DFT results

r²SCAN gives YNi6Ge6 (P6/mmm) a shear modulus G of 65 GPa and a Young's modulus E of 172 GPa.
r²SCAN gives Zn7Ga3 (C2/m) a shear modulus G of 24.4 GPa, a Young's modulus E of 65.8 GPa, a negative ratio of transverse to axial strain of 0.35, a D_calc of 7.05 g/cm3, a bulk modulus of 63.8 GPa and a universal elastic anisotropy index of 6.9.
r²SCAN gives Sc2RuP (Amm2) a shear modulus G of 46.2 GPa, a Young's modulus E of 123 GPa, a negative ratio of transverse to axial strain of 0.33, a D_calc of 5.26 g/cm3, a bulk modulus of 119 GPa and a universal elastic anisotropy index of 0.88.
r²SCAN gives ScNiRuZn (Pmmm) a shear modulus G of 70.8 GPa, a Young's modulus E of 185 GPa, a negative ratio of transverse to axial strain of 0.30, a D_calc of 8.01 g/cm3, a bulk modulus of 156 GPa and a universal elastic anisotropy index of 0.38.